First-principles data

* Sc6SbSe5 in C2/m, monoclinic: the RPA on the bulk modulus (on r²SCAN's orbitals) bulk modulus by the RPA 83.3 GPa
* W2TaHf in R3m, rhombohedral: the RPA on the bulk modulus (on r²SCAN's orbitals) bulk modulus by the RPA 221 GPa
* ordered Hf0.5Ti0.5C in R-3m, rhombohedral: the RPA on the bulk modulus (on r²SCAN's orbitals) bulk modulus by the RPA 249 GPa
* Ta2HfB6 in P6/mmm, hexagonal: the RPA on the bulk modulus (on r²SCAN's orbitals) bulk modulus by the RPA 298 GPa